Simulation summary

At the DFT (r2SCAN) level, In8Pd3Sr3 (C2/m) shows a ⟨q_Bader⟩(Sr) of 1.33 e, a ⟨q_Bader⟩(Pd) of -0.97 e and a ⟨q_Bader⟩(In) of -0.13 e. At the DFT (r2SCAN) level, the (001) surface of Sr2Sb2O7 (Imma) shows a surface formation energy of 1.6 J/m2. According to r2SCAN+rVV10, AgCu2Se2 (P-3m1) has a plasma energy ħω_p of 3.33 eV, an rms Fermi velocity ⟨v_F²⟩^(1/2) of 4.17 ×10⁵ m/s, a resistivity–mean free path product (ρλ) of 21.0 ×10⁻¹⁶ Ω m², a minimum unscreened plasma frequency of 1.01 eV, a largest principal plasma frequency of 4.02 eV and a resistivity × MFP along the best axis of 14.8 ×10⁻¹⁶ Ω m². According to DFT (r2SCAN), Co7Fe3 (Cmmm) has a largest local moment of 3.05 μB, a spontaneous magnetization of 2.28 T, a magnitude of the spin polarisation of the Fermi-level density of states of 61 % and an E(lowest non-FM order) − E(FM) of 61 meV per magnetic atom. Experiment gives Co7Fe3 (Im-3m) a saturation magnetisation of 1.933 T (298 K). According to r2SCAN+rVV10 shifted to the HSE06 gap, Ce2PbCs2Se6 (C2/m) has a refractive index n (λ → ∞) of 2.48, a high-frequency dielectric constant of 6.17, a RI at 589 nm of 3.09, a birefringence Δn at long wavelengths of 0.324, a Δn at 589 nm of 0.852 and an E_onset (direct absorption, α = 1/μm) of 1.84 eV. According to DFT (r2SCAN), ZnFe (P4/mmm) (remark: metallic, and in good metals electrons carry most of the heat) has a bulk-to-shear modulus ratio of 2.50, a vl of 5.15 km/s, a shear-wave speed cs of 2.63 km/s, an average acoustic velocity of 2.95 km/s, a Debye temperature θD of 378 K and a glass limit of κ_lat of 1.1 W/mK. According to DFT (PBEsol), Ru2SrSi2 (I4/mmm) has a minimum optical phonon frequency ω_min at the Γ point (imaginary modes negative) of 129.3 cm⁻¹, a phonon resistivity ρph perpendicular to c at T = 300 K of 24.02 μΩ-cm, a phonon contribution to the c-axis resistivity at 300 K of 34.12 μΩ-cm, an electron-phonon coupling strength λ of 0.233 and an electron mean free path λ (300 K) of 10.07 nm. According to hybrid DFT (HSE06), Au2CuF8 (P2_1/c) has a theoretical min. direct gap of 3.82 eV and a theoretical energy gap including spin-orbit interaction of 3.81 eV. According to DFT (r2SCAN), Sn2NiBa (Cmmm) has a cell volume per atom of 26 Å3/atom. At the r2SCAN+rVV10 shifted to the HSE06 gap level, C14H14MnN2O5S2 (C2/c) shows a refractive index n (λ → ∞) of 1.76, a high-frequency dielectric constant of 3.10, a RI at 589 nm of 1.80, a birefringence Δn at long wavelengths of 0.308, a Δn at 589 nm of 0.351 and an Abbe number Vd of 28. According to a dielectric-dependent hybrid + SOC, the interface of KNbO3 with LaSc0.75Lu0.25O3, pseudomorphic on KNbO3(001) has a theoretical band gap of KNbO3 of 2.889 eV and a theoretical band gap of LaSc0.75Lu0.25O3 of 6.034 eV. According to r2SCAN+rVV10, AgNH3Br (P2_1/m) has a hull distance of 64 meV atom⁻¹, an E_coh per atom of 3.17 eV/atom and a D_calc of 4.24 g/cm³.